{"compound": "AgGaTeS", "space_group": "I212121", "method": "r2SCAN+rVV10", "cell volume (16 atoms) [Å³]": 403.8, "volume per atom [Å³]": 25.24}
{"compound": "Sb2AsS2", "space_group": "C2/m", "method": "rVV10", "cell volume [Å³]": 513.6, "number of formula units Z": 4, "volume per atom [Å³]": 25.68}
{"compound": "KTlAu4Nb2S8", "space_group": "Pm", "method": "GGA-PBEsol", "cell volume (Z = 1) [Å³]": 416.5}
{"compound": "CdV2Te4", "space_group": "C2/m", "method": "vdW-DF2", "cell volume [Å³]": 417.6, "number of atoms in the cell": 14}
{"compound": "Ge", "space_group": "Ia-3", "method": "GGA-PBE", "cell volume [Å³]": 361.5, "number of atoms in the cell": 16}
{"compound": "SnGeO4", "space_group": "Cmmm", "method": "GGA-PBEsol", "cell volume [Å³]": 129.3, "number of atoms in the cell": 12, "volume per atom [Å³]": 10.78}
{"compound": "SrMgAl3", "space_group": "I-4m2", "method": "BEEF-vdW", "cell volume (Z = 2) [Å³]": 236.2}
{"compound": "zinc-blende BeS", "space_group": "F-43m", "method": "GGA-PBE", "cell volume [Å³]": 116.3, "number of atoms in the cell": 8}
{"compound": "HgRhF6", "space_group": "R-3", "method": "SevenNet-l3i5 (machine-learned potential)", "cell volume (hexagonal axes) [Å³]": 353.9, "number of formula units Z": 3}
{"compound": "MnCo10B3", "space_group": "Fm-3m", "method": "r²SCAN", "cell volume [Å³]": 1116, "number of formula units Z": 8}
{"compound": "BaGa2I6", "space_group": "R3", "method": "r2SCAN+rVV10", "cell volume (hexagonal axes) [Å³]": 1172, "number of formula units Z": 3}
{"compound": "K2Zn3SiAs4", "space_group": "C222", "method": "r²SCAN", "cell volume [Å³]": 467.0, "number of formula units Z": 2}
{"compound": "MgY2C2", "space_group": "P-6m2", "method": "PET-OMat-S (machine-learned potential)", "cell volume [Å³]": 92.32, "number of atoms in the cell": 5, "volume per atom [Å³]": 18.46}
{"compound": "Zr3As4", "space_group": "I-43d", "method": "PET-OMat-S (machine-learned potential)", "cell volume [Å³]": 549.6, "number of atoms in the cell": 28}
{"compound": "SrMgGa", "space_group": "Pnma", "method": "r²SCAN", "cell volume [Å³]": 326.5, "number of atoms in the cell": 12, "volume per atom [Å³]": 27.20}
{"compound": "CrNiC", "space_group": "R-3m", "method": "r²SCAN", "cell volume (hexagonal axes) [Å³]": 176.0, "number of atoms in the cell": 18}